[DFT (r2SCAN)] half-Heusler HfCoBi: Hf root mean square displacement (1D RMSD) at 0 K = 0.029 Å, Co root mean square displacement (1D RMSD) at 0 K = 0.038 Å, Bi root mean square displacement (1D RMSD) at 0 K = 0.028 Å
[DFT (PBE)] ThOSe (space group P4/nmm): ΔHf = -2.90 eV/atom
[DFT (r2SCAN)] Ba2Cu4AlSi (space group P-3m1): computed energy band gap = 0.00 eV
[revTPSS] ThSi (space group I41/amd): ρ_calc = 9.06 g/cm³, density of states at the Fermi level = 0.64 per eV per atom; vs experiment: ThSi (B27, Pnma): density 9.03 g/cm³ (calculated from lattice constants, X-ray)
[DD-r2SCANH with spin-orbit coupling] ordered Cs2Te1.5Se0.5S (space group P1): computed energy band gap = 2.01 eV
[DFT (r2SCAN)] Sr3Pd2Au2Si4 (space group Immm): electric field gradient (EFG) Vzz at palladium nuclei = 6.48 ×10²¹ V/m², Pd-site field-gradient asymmetry parameter = 0.02, Pd quadrupolar coupling constant CQ (absolute value) = 103 MHz, highest zero-field quadrupole resonance frequency of the Pd nuclei = 31.0 MHz
[r2SCAN with HSE06 band edges] In2O(PO4) (space group P-1), N_O, site 2i at 0.21 0.18 0.71, in the growth that favours it most: formation energy with the Fermi level at midgap = 1.63 eV
[DFT (r2SCAN)] MgCN2 (space group P63/mmc): phonon cutoff frequency = 2286 cm⁻¹, DOS-weighted average phonon frequency ωav = 597 cm⁻¹, Debye temperature θD from the average phonon frequency = 1146 K, widest phononic band gap = 706 cm⁻¹, E_ZPE = 111.1 meV per atom, specific heat at constant volume at 298 K = 0.991 J g⁻¹ K⁻¹
[r2SCAN shifted to the HSE06 gap] KCaLaH6 (space group P-6): ordinary refractive index at 589 nm = 2.03, n (E ∥ c, λ = 589 nm) = 2.05
[rVV10] C2H7N3Se2 (space group P-1): computed direct gap Eg,dir = 0.972 eV
[DFT (r2SCAN)] LaPdAgAl2 (space group P4/nmm): average Bader volume of La = 22.8 Å3, average Bader volume of Pd = 25.9 Å3, average Bader volume of Ag = 29.9 Å3, average Bader volume of Al = 12.2 Å3
[DFT (r2SCAN)] Sc8Te3 (space group C2/m), (100) surface, ScTe2-terminated, with Te beneath: work function = 3.67 eV
[DFT (LDA)] CsRhSe2 (space group R3m), Vac_Cs^{0}, 28-atom cell: computed maximum bandgap in the neighbourhood of the Fermi energy = 0.786 eV, computed energy of the lowest unoccupied state relative to the highest occupied state = 0.000 eV
[HSE06 + spin-orbit coupling] KAlAs2O7 (space group P-1), electrons: thermoelectric power (TEP) at 600 K with doping of 1e+18 per cubic centimetre = -492 μV/K, thermoelectric power (TEP) at 600 K with doping of 1e+19 per cubic centimetre = -296 μV/K, thermoelectric power (TEP) at 600 K with doping of 1e+20 per cubic centimetre = -123 μV/K
[DFT (r2SCAN)] CuAl5S8 (space group P-42m), (001) surface (remark: may be polar): surface energy per unit area = 0.55 J m⁻²
[DFT (r2SCAN)] Pd3Ag2Au (space group P21/m): NN Pd–Ag separation = 2.79 Å, NN Pd–Au separation = 2.82 Å
[DFT (r2SCAN)] Dy3GaS6 (space group Cmc21): √⟨u_a²⟩ of S at 298 K = 0.089 Å, rms displacement u_rms of S along [010] at T = 298 K = 0.091 Å, root mean square atomic displacement (S, ∥ c, 298 K) = 0.089 Å
[DFT (r2SCAN)] MgMnIn4S8 (space group R3m), at 300 K: cubic anharmonic force as a percentage of the harmonic force at classical thermal displacements = 19, Γ_4ph as a percentage of Γ_total for heat-carrying phonons = 8, percentage contribution of tunneling to thermal conductivity = 5
[hybrid DFT (HSE06)] YAu5As (space group P4/mmm): computed energy band gap = 0.00 eV
[r2SCAN+rVV10] monoclinic ScAl3N4(010) [wurtzite (11-20)]/monoclinic ZrS3(001) stack: work of separation per unit area = 0.39 J m⁻², shortest nearest-neighbour distance across the interface = 2.76 Å, interface dipole (ID) = 0.06 eV
[DFT (r2SCAN)] Pd3CuAl4 (space group P4/mmm): ΔHf = -0.73 eV/atom
[DFT (PBEsol)] CoPd3Ni4 (space group Pm): electronic density of states near the Fermi level (within about 0.4 eV) = 1.352 states/eV per atom, spin polarization P close to the Fermi level = -62.67 %, max. atomic spin moment ms = 1.935 Bohr magnetons
[r2SCAN+rVV10] LaAg3(CN)6·3H2O (space group P63/mcm): band gap pressure coefficient = -186 meV/GPa, computed derivative of the band gap with respect to ln V = 4.28 eV, computed change in the smallest direct energy gap per unit volumetric strain = 4.28 eV, B = 23.0 GPa
[r2SCAN+D4] rhombohedral perovskite CsGeI3: ΔHf = -0.93 eV/atom